Calculated properties

GGA-PBEsol gives Ga3B3N5As (Cm) a unit cell volume (24 atoms) of 267.5 Å³ and a volume per atom of 11.14 Å³.

PET-OMat-S (machine-learned potential) predicts that W3Sn (Pm-3n) has a unit cell volume of 136.5 Å³, a number of atoms in the cell of 8 and a volume per atom of 17.06 Å³.

HSE predicts that Cu3Au-type TaIr3 has a cell volume V (Z = 1) of 58.59 Å³.

DFT-LDA predicts that Li2PtGa (F-43m, #216) has a unit cell volume of 209.8 Å³, a number of formula units Z of 4 and a volume per atom of 13.11 Å³.

r²SCAN+U+rVV10 gives Ba2VO4 (P21/c, #14) a unit cell volume (Z = 4) of 476.0 Å³.

rVV10 predicts that InB3P4 (Amm2, #38) has a unit cell volume of 630.4 Å³ and a number of atoms in the cell of 32.

PET-OMat-S (machine-learned potential) gives Sr3TiSnO7 (I4mm, #107) a unit-cell volume (24 atoms) of 336.4 Å³ and a volume per atom of 14.02 Å³.

GGA-PBEsol predicts that InGaPSb (R3m, #160) has a cell volume V (hexagonal axes) of 648.3 Å³, a number of formula units Z of 6 and a volume per atom of 27.01 Å³.